Simulation summary

formula & symmetry & functional & volume of the unit cell [Å³] & number of atoms in the cell \\
\hline
cubic SrB$_{6}$ (strontium hexaboride) & Pm$\bar{3}$m & r2SCAN & 73.50 & 7 \\